Q: What does r2SCAN give for Hf4AuSi4 (C2/m)?
A: The real part of the relative permittivity at 633 nm is 3.7 and the imaginary part of the dielectric constant at a wavelength of 633 nm is 19.

Q: What does r2SCAN give for C15 LaRu2 (Fd-3m)?
A: The E_coh is 5.60 eV per atom.

Q: What does r2SCAN give for monoclinic La2MnZrS6 (P21/c)?
A: The largest sphere-integrated spin magnetic moment is 4.27 Bohr magnetons and the energy by which the best altermagnetic configuration is favored over the best non-altermagnetic one is -5.2 meV per magnetic atom.

Q: What does r2SCAN+rVV10 give for triclinic C14H17ClN2 (P-1)?
A: The G is 6.1 GPa, the Young's modulus is 15.8 GPa, the Poisson's ratio ν is 0.31, the density is 1.36 g cm⁻³, the B is 13.1 GPa and the A^U is 2.2.

Q: What does r2SCAN give for hexagonal Zr3IrAl3Si2 (P-62m)?
A: The interband ε_2 averaged over 800–2500 nm is 32.

Task: estimate the r2SCAN result for the monoclinic RhGeS(11-1) surface (P21/c).
Answer: surface energy per unit area 1.21 J/m2

Q: What does r2SCAN+rVV10 with HSE06 band edges give for the PbBi2Te4/Bi2Se3 vdW heterojunction (remark: this method failed a lab check: barrier for holes)?
A: The valence band step from the top layer to the bottom layer is -0.690 eV.

Task: estimate the r2SCAN result for the tetragonal FePdTeO6(101) surface (P42nm) (outermost layer O, subsurface FeO and, on the other side, outermost layer O, subsurface Te, O and O).
Answer: surface energy γ̄ (mean of top and bottom surfaces) 1.14 J/m2, energy of filled surface states above the top of the valence band 0.38 eV and mean direction-averaged surface stress (tensile positive) 0.1 N/m